Compound & Symmetry & Case & Functional & Remark & Result \\
\hline
Hf$_3$SnO$_8$ & No. 3 & Nb-on-Hf substitution (Nb$_{\mathrm{Hf}}$), site 1a at 0 0 0 & r2SCAN with HSE06 band edges & further charges may be stable & zero-phonon energy for hole capture at a centre of charge 0 4.11 eV; E$_{rel}$ (h⁺ capture at q = 0) 0.84 eV; average vibrational quantum for hole capture by a center of charge 0 81 meV; lower limit of the Huang-Rhys parameter for hole capture at q = 0 10.4; PL peak position for radiative hole capture by the 0 charge state 3.27 eV \\
Ga2TeSeS & Cc & - & r2SCAN+rVV10 & - & electric field gradient V$_{zz}$ at Te -52.1 ×10²¹ V/m²; asymmetry parameter of the electric field gradient at Te 0.39; electric field gradient V$_{zz}$ at Se -20.3 ×10²¹ V/m²; asymmetry parameter of the electric field gradient at Se 0.23; electric field gradient V$_{zz}$ at S -10.7 ×10²¹ V/m²; asymmetry parameter of the electric field gradient at S 0.26 \\
Ti$_2$Rh$_5$Pt & No. 55 & - & DFT-r2SCAN & - & shortest Ti–Rh distance 2.67 Å; shortest Rh–Rh bond length 2.70 Å; shortest Rh–Pt distance 2.71 Å \\
antifluorite Be$_2$C & - & - & DFT-r2SCAN & - & Be-projected ⟨ω$_{ph}$⟩ 607 cm-1; C-projected ⟨ω$_{ph}$⟩ 661 cm-1 \\
Al3BN2P2 & P-4m2 & - & HISS & - & elastic stiffness c33 239.9 GPa; elastic stiffness c44 146.0 GPa; isotropic Poisson ratio (VRH) 0.229; hardness (Vickers, empirical estimate) 16.72 GPa; polycrystalline longitudinal elastic wave velocity v$_l$ 10.28 km/s; transverse acoustic velocity v$_T$ in polycrystalline form 6.098 km/s \\
NaCl-type SnSe & - & Ti-on-Sn substitution (Ti$_{\mathrm{Sn}}$), 1 in 16 & PBEsol+DMFT & - & largest long-lived d-shell local moment in the paramagnetic state 2.177 μ_B; maximum instantaneous local moment of a d shell 2.414 μ_B \\
CrN & I41md & - & r2SCAN + spin-orbit coupling & - & magnetic anisotropy energy density 0.015 MJ/m³; MCA energy 0.0016 meV per magnetic atom \\
NaBa$_4$Mn$_2$O$_9$ & No. 150 & - & r2SCAN+U & - & average volume of sodium atoms by Bader partitioning 8.2 Å^3; average volume of barium atoms by Bader partitioning 23.2 Å^3; average volume of manganese atoms by Bader partitioning 6.6 Å^3; average volume of oxygen atoms by Bader partitioning 13.9 Å^3 \\